Calculated properties

r2SCAN+rVV10 with the gap of HSE06, with independent particles predicts that CaGe4Se5 in P1 has a thin-film extinction coefficient (k) at λ = 365 nm of 2.86 and a refractive index n of the film at 365 nm of 3.34.